DFT results

r²SCAN predicts that Cd3ZnGe4O12 (R3, No. 146) has an electron density-of-states effective mass of 0.24 mₑ, a minimum directional electron effective mass of 0.23 mₑ, an electron effective mass in the heaviest direction of 0.24 mₑ, a vertical energy gap from the conduction band edge to the next band up of 2.81 eV, a density of states effective mass of holes mdh of 12.84 mₑ and an effective hole mass mh* along the direction of smallest mass of 3.99 mₑ. GGA-PBEsol predicts that In2AlAs3 (Imm2, No. 44) has a transverse acoustic velocity vT in polycrystalline form of 2.454 km s⁻¹ and a ΘD (elastic) of 273.9 K.